Q: What does PBE give for Gd2Mg3Au5 (I4/m, No. 87)?
A: The conventional cell volume (Z = 4) is 832.8 Å³.

Q: What does BEEF-vdW give for CoCu4Al2 (I4mm)?
A: The volume of the unit cell (14 atoms) is 183.4 Å³.

Q: What does r2SCAN+U give for Ca2Mn2O5 (Pbam, No. 55)?
A: The conventional cell volume (18 atoms) is 206.1 Å³.

Q: What does AM05 give for MoZn (P21/m, No. 11)?
A: The cell volume V (4 atoms) is 57.61 Å³.